| Compound | Space group | Functional | Remark | Result |
|---|---|---|---|---|
| PdIn3 | Cmcm | PET-OMat-S (machine-learned potential) | - | unit cell volume 398.5 Å³; number of atoms in the cell 16 |
| Cs2K2Sb2Zn | R-3m | SOGGA | - | conventional cell volume (hexagonal axes) 948.5 Å³; number of atoms in the cell 21 |
| SrAg2Te2 | Fmmm | DFT (r2SCAN) | - | unit cell volume 557.3 Å³; number of atoms in the cell 20 |
| RbIF2 | C2/m | DFT (PBEsol) | - | cell volume (8 atoms) 228.8 Å³ |
| Ag6BiSbS4Se4 | P1 | DFT (r2SCAN) | - | cell volume V (Z = 1) 416.9 Å³ |
| AlBN4Sc2 | R3m | DFT (PBEsol) | - | unit cell volume (hexagonal axes, 24 atoms) 215.9 Å³; volume per atom 8.997 Å³ |
| C2HO2NS2 | P2_1/c | r2SCAN+D4 | - | unit cell volume (Z = 4) 473.3 Å³ |
| Cd3STe3Zn | P3m1 | hybrid DFT (HSE06) | - | volume of the conventional unit cell 250.9 Å³; number of formula units Z 1 |
| CNbTi | P3m1 | DFT (PBEsol) | - | cell volume V 39.64 Å³; number of atoms in the cell 3; volume per atom 13.21 Å³ |
| AsGa2LiSe2 | I-4m2 | DFT (r2SCAN) | - | unit cell volume (12 atoms) 276.6 Å³ |
| Gd2Pd3Si5 | Ibam | PBE+U | - | cell volume (40 atoms) 693.6 Å³; volume per atom 17.34 Å³ |
| BaSe2Zn | Pnma | DFT (r2SCAN) | - | cell volume (Z = 4) 452.8 Å³; volume per atom 28.30 Å³ |
| BLiO3Sr | P2_1/c | rev-vdW-DF2 | - | volume of the conventional unit cell (Z = 4) 282.0 Å³ |
| MoPt2S6 | C2/m | r2SCAN+rVV10 | - | unit cell volume (Z = 2) 358.4 Å³ |
| O3-type sodium thiochromite | R-3m | DFT-LDA | - | volume of the conventional unit cell (hexagonal axes) 200.8 Å³; number of atoms in the cell 12 |
| Ag3Al2GaS6 | P31m | TPSS | doubtful: this method may have relaxed the cell to another structure than the given one | unit cell volume 226.5 Å³; number of formula units Z 1; volume per atom 18.88 Å³ |
| CrB-type ScSi | Cmcm | r2SCAN+D3 | - | volume of the unit cell 142.2 Å³; number of atoms in the cell 8; volume per atom 17.77 Å³ |
| MoRu2W3 | P4/mmm | hybrid DFT (HSE06) | - | cell volume V (6 atoms) 90.18 Å³; volume per atom 15.03 Å³ |
| AlGaSe4Y6 | C2/m | DFT-LDA | - | unit cell volume (24 atoms) 553.5 Å³; volume per atom 23.06 Å³ |
| AuCoInPd | Pmmm | DFT (PBEsol) | - | cell volume 61.54 Å³; number of formula units Z 1 |
| Hf3S9TeZr2 | Cm | HSE06+D3 | - | unit-cell volume 721.8 Å³; number of atoms in the cell 30; volume per atom 24.06 Å³ |
| K2SrZn2S4 | C2/m | r2SCAN+SOC | - | unit cell volume 460.9 Å³; number of formula units Z 2 |
| YMnAu2Sn | P42/mnm | DFT (PBE) | - | cell volume (Z = 4) 427.0 Å³; volume per atom 21.35 Å³ |
| BMn2Pd6 | P4/mmm | DFT (r2SCAN) | - | unit cell volume (9 atoms) 130.0 Å³ |
| Co3Fe | P6_3/mmc | DFT (r2SCAN) | - | volume of the unit cell (Z = 2) 88.40 Å³ |
| InNiSn | F-43m | MS-PBEl | - | unit cell volume (Z = 4) 234.5 Å³ |
| indium mononitride (InN) | F-43m | DFT (PBEsol) | - | unit cell volume 124.2 Å³; number of atoms in the cell 8 |
| BaEu3Zn2 | P4mm | PET-OMat-S (machine-learned potential) | - | cell volume 208.1 Å³; number of formula units Z 1 |
| B3Ru5W2 | Cmc2_1 | DFT (r2SCAN) | - | cell volume V (40 atoms) 469.2 Å³ |
| Fr3KBr2Cl2 | Cmmm | LAK | - | conventional cell volume (16 atoms) 708.0 Å³ |
| NbO2TlY | P1 | DFT (r2SCAN) | - | unit cell volume (80 atoms) 1454 Å³ |
| AuGa3O6 | P-1 | MACE-MPA-0 (machine-learned potential) | - | conventional cell volume (Z = 1) 114.5 Å³; volume per atom 11.45 Å³ |